Simulation summary

| crystal | system | theory | remark | association energy (Si_Hf• + Ti_Hf• -> (Si_Hf–Ti_Hf)••, energy released on pairing) [eV] |
|---|---|---|---|---|
| monoclinic hafnium(IV) oxide | Ti_Hf–Si_Hf | PBE0 | the host may rearrange around Si_Hf–Ti_Hf(+2) | 0.42 |